Calculations on Mg3Zn3S2Te4 (P3m1) (lattice parameters set to Cd3Zn3S2Te4 values) with AM05 yield a calculated smallest direct gap of 0.510 eV.